Computed values

formula  space group  theory  result
Ta7Te12  C2/m  r²SCAN+rVV10  calculated single-layer band gap 0.00 eV
LiTlHPO3  C2  HSE  calculated single-layer band gap 5.07 eV
AcSAt  R-3m  HSE  calculated single-layer band gap 3.85 eV
C7H8KNO3  P21/c  HSE  calculated single-layer band gap 4.33 eV
C4H8BF4LiO  P21/c  HSE  calculated single-layer band gap 7.02 eV
Zn2P2S6 (zinc phosphorus trisulfide)  R-3  r²SCAN+rVV10  calculated single-layer band gap 2.71 eV; calculated minimum vertical band gap of the free-standing layer 2.94 eV
AcHICl  R3m  r²SCAN+rVV10  calculated single-layer band gap 4.50 eV; calculated minimum vertical band gap of the free-standing layer 4.57 eV; calculated monolayer band gap with spin-orbit coupling 4.23 eV
C14H12CdN6O2S2  P21/c  HSE  calculated single-layer band gap 3.83 eV
BaSrZn3  Cmcm  r²SCAN+rVV10  calculated single-layer band gap 0.00 eV
Mg2Al2Te2Se3  P-3m1  HSE  calculated single-layer band gap 2.81 eV
SrBiSe2F  P4/nmm  HSE  calculated single-layer band gap 1.06 eV
PdBrCl3  P1  r²SCAN+rVV10  calculated single-layer band gap 0.82 eV; calculated minimum vertical band gap of the free-standing layer 0.83 eV